Calculated properties

Th$_{2}$Ge (space group I4/mcm, No. 140) by r2SCAN => 11 component of the elastic stiffness tensor in Voigt notation 136 GPa, 12 component of the elastic stiffness tensor in Voigt notation 56.4 GPa, 13 component of the elastic stiffness tensor in Voigt notation 61.6 GPa, 33 component of the elastic stiffness tensor in Voigt notation 116 GPa, 44 component of the elastic stiffness tensor in Voigt notation 54.8 GPa, 66 component of the elastic stiffness tensor in Voigt notation 43.9 GPa
Ba$_{6}$Sb$_{2}$PS (space group P2$_{1}$/c, No. 14) by r2SCAN+rVV10 => avg. Bader charge (Ba) 1.23 e, avg. Bader charge (Sb) -1.98 e, avg. Bader charge (P) -1.93 e, avg. Bader charge (S) -1.52 e